Computed values

With r2SCAN meta-GGA, we obtain for Co3NiSn2 [P4/mmm] a net spin moment of 0.76 μB/atom.
Calculations on Sc₂Fe₂Ga [Immm, No. 71] with r2SCAN meta-GGA yield a net spin moment of 0.00 μB/atom.
With r2SCAN meta-GGA, we obtain for Sr₂CeYCu₂RuO₁₀ [I4mm, No. 107] a net spin moment of 0.00 μB/atom.
Calculations on ZrCo₃ [R3̄m, No. 166] with r2SCAN meta-GGA yield a net spin moment of 0.92 μB/atom.
Calculations on Cu₁₆O₇ [I4̄3m, No. 217] with r2SCAN meta-GGA yield a net spin moment of 0.00 μB/atom.
Calculations on Ta₂Fe₄GaAl [P4/mmm, No. 123] with DFT (PBEsol) yield a net spin moment of 0.00 μB/atom.
Calculations on BaLaNbVO₆ [P4̄2₁m, No. 113] with r2SCAN meta-GGA yield a net spin moment of 0.00 μB/atom.
With revTPSS, we obtain for oP10-CrB₄ a net spin moment of 0.00 μB/atom.
With r2SCAN meta-GGA, we obtain for ZnSc2O4 [Fd-3m] a net spin moment of 0.00 μB/atom.
With TASK, we obtain for CsRbMgCrH₆ [P3m1, No. 156] (spins alternating (10-11) planes) a net spin moment of 0.00 μB/atom.
Calculations on Al₃Si₄Sb₃ [Pc, No. 7] with r2SCAN+rVV10 yield a net spin moment of 0.00 μB/atom.
Calculations on ScPdGa [Pnma] with DFT (PBEsol) yield a net spin moment of 0.00 μB/atom.
With r2SCAN meta-GGA, we obtain for Cr2AsN [Pmmn] a net spin moment of 0.00 μB/atom.
Calculations on HfVMn₂ [Fm3̄m, No. 225] with r2SCAN meta-GGA yield a net spin moment of 0.68 μB/atom.
With r2SCAN+U, we obtain for Mo₇Si₁₆PO₄₇N [P1, No. 1] (remark: the magnetic order is undecided) a net spin moment of 0.03 μB/atom.
Calculations on Tl₂Hg₂Te₃ [R3̄m, No. 166] with r2SCAN meta-GGA yield a net spin moment of 0.00 μB/atom.
With DFT (PBEsol), we obtain for MgV₃O₈ [C2/m, No. 12] a net spin moment of 0.08 μB/atom.
With r2SCAN+rVV10, we obtain for Na₂CePuTe₄ [P2/m, No. 10] a net spin moment of 0.00 μB/atom.
Calculations on Sr₂SeBr₂F [Ibam, No. 72] with r2SCAN+rVV10 yield a net spin moment of 0.02 μB/atom.
With r2SCAN meta-GGA, we obtain for epsilon-GaTe a net spin moment of 0.00 μB/atom.
With LAK, we obtain for Cs2RbK6P3 [Pmmn] a net spin moment of 0.00 μB/atom.
Calculations on ZrW₂Fe₉ [R3̄m, No. 166] with r2SCAN meta-GGA yield a net spin moment of 1.72 μB/atom.
With r2SCAN meta-GGA, we obtain for BaCu₂CdF₈ [I422, No. 97] a net spin moment of 0.00 μB/atom.
Calculations on Ga₂SiO₅ [P6₃/mmc, No. 194] with r2SCAN meta-GGA yield a net spin moment of 0.00 μB/atom.